First-principles data

thoreaulite (SnTa₂O₆)
functional: r2SCAN
vibrational entropy (50 K): 16.2 J/(mol K)
vibrational entropy (100 K): 53.1 J/(mol K)
vibrational entropy (200 K): 128.7 J/(mol K)
vibrational entropy (298 K): 192.6 J/(mol K)
vibrational entropy (600 K): 327.6 J/(mol K)
vibrational entropy (1000 K): 436.5 J/(mol K)

RuRhAl₂ (#123)
functional: PET-OMAD-S (machine-learned potential)
lowest optical phonon at the zone centre (negative if imaginary): 156.2 cm⁻¹
mean linear thermal expansion coefficient at 300 K: 8.539 10⁻⁶/K
thermal expansion coefficient across the c axis at 300 K: 8.829 10⁻⁶/K
thermal expansion coefficient along the c axis at 300 K: 7.958 10⁻⁶/K
mean Grüneisen parameter at 300 K: 1.806
heat capacity at constant pressure at 300 K: 89.84 J/(mol K)

ordered Sc₂SbTe₀.₅Se₀.₅ (#10)
functional: r2SCAN
energy above hull: 52 meV/atom
cohesive energy: 4.58 eV/atom
states at Fermi level: 0.50 per eV per atom
unenhanced Sommerfeld coefficient: 4.72 mJ/(mol K²)
density: 5.40 g/cm³
formation energy with spin-orbit coupling: -1.327 eV/atom

Zr5FeSb2 (I4/mcm)
functional: r2SCAN
energy above hull: 25 meV/atom
cohesive energy: 5.35 eV/atom
states at Fermi level: 0.81 per eV per atom
unenhanced Sommerfeld coefficient: 15.28 mJ/(mol K²)
density: 7.37 g/cm³
formation energy with spin-orbit coupling: -0.577 eV/atom

Ni₆Ge₂As (#189)
functional: r2SCAN
energy above hull: 20 meV/atom
cohesive energy: 4.53 eV/atom
states at Fermi level: 0.22 per eV per atom
unenhanced Sommerfeld coefficient: 4.59 mJ/(mol K²)
density: 8.83 g/cm³

Ni₂Ir (#63)
functional: r2SCAN
energy above hull: 92 meV/atom
cohesive energy: 5.40 eV/atom
states at Fermi level: 1.27 per eV per atom
unenhanced Sommerfeld coefficient: 9.00 mJ/(mol K²)
density: 14.16 g/cm³
formation energy with spin-orbit coupling: 0.071 eV/atom

RhPd2Pt2 (C2/m)
functional: PBEsol+DMFT
electronic heat capacity coefficient γ: 26.110 mJ/(mol K²)

SrCe₂N₃ (#194)
functional: r2SCAN
energy above hull: 13 meV/atom
cohesive energy: 5.50 eV/atom
states at Fermi level: 0.76 per eV per atom
unenhanced Sommerfeld coefficient: 10.74 mJ/(mol K²)
density: 6.67 g/cm³

Ti₂Cr (#63)
functional: r2SCAN
energy above hull: 78 meV/atom
cohesive energy: 4.21 eV/atom
states at Fermi level: 0.72 per eV per atom
unenhanced Sommerfeld coefficient: 5.13 mJ/(mol K²)
density: 4.98 g/cm³

Ba2Zn2Sn3 (Cmcm)
functional: r2SCAN
energy above hull: 94 meV/atom
cohesive energy: 2.90 eV/atom
states at Fermi level: 0.36 per eV per atom
unenhanced Sommerfeld coefficient: 5.88 mJ/(mol K²)
density: 6.15 g/cm³
formation energy with spin-orbit coupling: -0.501 eV/atom

ScPtCo2 (P4/mmm), at 10 GPa
functional: PBEsol+DMFT
electronic heat capacity coefficient γ: 39.448 mJ/(mol K²)

RuRhFe₂P₄ (#6)
functional: PBEsol+DMFT
electronic heat capacity coefficient γ: 12.008 mJ/(mol K²)

YNb₂Al₄ (#139)
functional: PBEsol+DMFT
electronic heat capacity coefficient γ: 8.512 mJ/(mol K²)

CoRuIr₂ (#139)
functional: r2SCAN
energy above hull: 83 meV/atom
cohesive energy: 6.27 eV/atom
states at Fermi level: 1.09 per eV per atom
unenhanced Sommerfeld coefficient: 10.28 mJ/(mol K²)
density: 16.99 g/cm³
formation energy with spin-orbit coupling: 0.042 eV/atom

RbAuS (#63)
functional: r2SCAN
lowest optical phonon at the zone centre (negative if imaginary): 33.99 cm⁻¹
mean linear thermal expansion coefficient at 300 K: 31.91 10⁻⁶/K
mean Grüneisen parameter at 300 K: 1.232
heat capacity at constant pressure at 300 K: 73.59 J/(mol K)
entropy at 298.15 K: 139.02 J/(mol K)

V₉Cu (#65)
functional: r2SCAN
energy above hull: 8 meV/atom
cohesive energy: 4.59 eV/atom
states at Fermi level: 1.29 per eV per atom
unenhanced Sommerfeld coefficient: 30.5 mJ/(mol K²)
density: 6.63 g/cm³

Fe₃IrP₂ (#26)
functional: r2SCAN
energy above hull: 129 meV/atom
cohesive energy: 4.95 eV/atom
states at Fermi level: 0.21 per eV per atom
unenhanced Sommerfeld coefficient: 3.00 mJ/(mol K²)
density: 10.14 g/cm³
formation energy with spin-orbit coupling: -0.295 eV/atom

BaCu₂Si (#63)
functional: r2SCAN
energy above hull: 51 meV/atom
cohesive energy: 3.87 eV/atom
states at Fermi level: 0.46 per eV per atom
unenhanced Sommerfeld coefficient: 4.32 mJ/(mol K²)
density: 5.76 g/cm³

La₅RuSi₂ (#55)
functional: r2SCAN
energy above hull: 0.0 meV/atom
cohesive energy: 5.01 eV/atom
states at Fermi level: 0.84 per eV per atom
unenhanced Sommerfeld coefficient: 15.92 mJ/(mol K²)
density: 6.19 g/cm³

melt-quenched amorphous Y₀.₃₅Si₀.₃B₀.₂₇Al₀.₀₈Ox
functional: r²SCAN+rVV10
remark: a learned potential made the glass
vibrational entropy at 300 K: 1.89 k_B per atom
zero-point energy: 94.9 meV/atom

HgCdTe2 (I-42d)
functional: r²SCAN+rVV10
isochoric heat capacity (50 K): 57.2 J/(mol K)
isochoric heat capacity (100 K): 83.6 J/(mol K)
isochoric heat capacity (200 K): 95.2 J/(mol K)
isochoric heat capacity (298 K): 97.6 J/(mol K)
isochoric heat capacity (600 K): 99.2 J/(mol K)
isochoric heat capacity (1000 K): 99.6 J/(mol K)

ScTaPt4 (C2/m)
functional: r2SCAN
energy above hull: 104 meV/atom
cohesive energy: 6.70 eV/atom
states at Fermi level: 0.54 per eV per atom
unenhanced Sommerfeld coefficient: 7.68 mJ/(mol K²)
density: 17.23 g/cm³
formation energy with spin-orbit coupling: -0.889 eV/atom

BaSbCl (#11)
functional: r²SCAN+rVV10
energy above hull: 0.0 meV/atom
cohesive energy: 4.09 eV/atom
states at Fermi level: 0.006 per eV per atom
unenhanced Sommerfeld coefficient: 0.039 mJ/(mol K²)
density: 5.16 g/cm³
formation energy with spin-orbit coupling: -1.977 eV/atom

Sc₂Ni₃IrSn₄ (#115)
functional: r2SCAN
energy above hull: 221 meV/atom
cohesive energy: 4.55 eV/atom
states at Fermi level: 0.50 per eV per atom
unenhanced Sommerfeld coefficient: 11.8 mJ/(mol K²)
density: 8.29 g/cm³
formation energy with spin-orbit coupling: -0.331 eV/atom